{"compound": "Al3 Zn2", "space_group": "P-3m1", "method": "r²SCAN+SOC", "density of electronic states g(E) within roughly 0.4 eV on either side of the Fermi level [states/eV per atom]": 0.340}
{"compound": "F6 K1 La1 Sr1", "space_group": "P3", "method": "hybrid DFT (HSE06)", "remark": "doubtful", "hole conductivity effective mass (directional harmonic mean) [m_e]": 2.152}
{"compound": "LaPtP", "space_group": "P-6m2", "method": "hybrid DFT (HSE06)", "remark": "doubtful: it includes the strain energy of another functional's geometry", "formation energy from the elements [eV atom⁻¹]": -1.60}
{"compound": "amorphous silicon calcium zinc boron oxide (Si0.63Ca0.14Zn0.12B0.11O1.685)", "method": "r²SCAN+rVV10", "remark": "a learned potential made the glass", "longitudinal speed of sound [km s⁻¹]": 5.14, "transverse sound velocity vt [km s⁻¹]": 2.98}
{"compound": "Ag2 Al1 Cl6 Na1", "space_group": "R3", "method": "DFT (r2SCAN)", "calculated band-gap energy [eV]": 3.42}
{"compound": "C7H14AgF3O3S4Si(001) surface", "space_group": "P2_1", "system": "H termination above half a layer of H, H, C and 2 H", "method": "r²SCAN+rVV10", "displacement of surface hydrogen atoms away from the middle of the slab [Å]": 0.01}
{"compound": "Bi1 K1 Se1 Te1", "space_group": "R3m", "method": "DFT (r2SCAN)", "lowest zone-center optical phonon frequency (negative if imaginary) [cm-1]": 59.42, "isotropic average of the lattice thermal conductivity tensor at 300 K [W/m-K]": 1.275, "phonon thermal conductivity κph in the plane normal to c at 300 K [W/m-K]": 1.443, "phonon thermal conductivity along the c-axis at 300 K [W/m-K]": 0.939, "direction-averaged lattice contribution to the thermal conductivity at 300 K with every element isotopically pure [W/m-K]": 1.279}
{"compound": "Co1 Cu1 Hf2", "space_group": "P2_1/m", "method": "DFT (r2SCAN)", "rigidity modulus [GPa]": 47.9, "elastic modulus [GPa]": 130, "negative ratio of transverse to axial strain": 0.36, "density [g cm⁻³]": 12.2, "bulk modulus under hydrostatic loading [GPa]": 150, "universal elastic anisotropy index": 1.3}
{"compound": "Al2 As2 Ga1 Sb1", "space_group": "I-4m2", "system": "external pressure of 3 GPa", "method": "DFT-PBEsol", "lowest zone-center optical phonon frequency (negative if imaginary) [cm-1]": 58.38, "isotropic average of the lattice thermal conductivity tensor at 300 K [W/m-K]": 24.69, "phonon thermal conductivity κph in the plane normal to c at 300 K [W/m-K]": 27.28, "direction-averaged lattice contribution to the thermal conductivity at 300 K with every element isotopically pure [W/m-K]": 25.00}
{"compound": "Pb4TiO6", "space_group": "Cc", "system": "holes", "method": "r²SCAN + spin-orbit coupling", "S (900 K, doping 1e+18 cm⁻³) [μV K⁻¹]": 757, "S (900 K, doping 1e+19 cm⁻³) [μV K⁻¹]": 558, "S (900 K, doping 1e+20 cm⁻³) [μV K⁻¹]": 360, "S (900 K, doping 1e+21 cm⁻³) [μV K⁻¹]": 160}
{"compound": "NbSe2IBr", "space_group": "P-1", "method": "HSE06+D3(BJ)", "lowest zone-center optical phonon frequency (negative if imaginary) [cm-1]": 61.80}
{"compound": "Cu1 Pd1 Se3", "space_group": "P2_1/m", "method": "DFT (r2SCAN)", "number of 3d electrons per copper atom in filled states": 9.6, "normalized first moment of the occupied Cu 3d projected density of states about EF [eV]": -2.69, "number of 4d electrons per palladium atom in filled states": 8.8, "normalized first moment of the occupied Pd 4d projected density of states about EF [eV]": -3.61, "number of 4p electrons per selenium atom in filled states": 4.4, "normalized first moment of the occupied Se 4p projected density of states about EF [eV]": -3.54}